Calculated properties

## Ti$_2$W$_5$ [No. 166], (10$\bar{1}$1) face, top layer Ti, then W
DFT-r2SCAN results
direction-averaged surface stress (tensile positive): 2.3 N/m

## CuMnTeO6 [P42nm]
r²SCAN+U results
d$_{NN}$(Mn–O): 1.93 angstrom
d$_{NN}$(Te–O): 1.93 angstrom
d$_{NN}$(Cu–O): 2.00 angstrom